Ti2O3 (R-3c): theory against experiment

Thermal expansion at 300 K: calculated: a learned potential, quasi-harmonic to first order, on a structure that the potential relaxed and DFT didn't 5.1 10⁻⁶/K | lab: 26 10⁻⁶/K (along c, 283 to 333 K); -5.8 10⁻⁶/K (along a, 283 to 333 K)
Heat capacity at 300 K: calculated: a learned potential, quasi-harmonic to first order, at constant pressure, without any electrons' part, on a structure that the potential relaxed and DFT didn't 93.5 J/(K mol Ti2O3) | lab: 97.4 J/(mol K) (heat capacity, corundum structure, 300 K); 97.3 J/(mol K) (heat capacity, α, 298.16 K, 99.4% pure sample)
Grüneisen parameter at 300 K: calculated: a learned potential, quasi-harmonic to first order, on a structure that the potential relaxed and DFT didn't 1.1 | lab: 1.13; 1.132 (α-Al2O3 type (trigonal), single crystal, 300 K, from Hill average bulk modulus, ultrasonic pulse)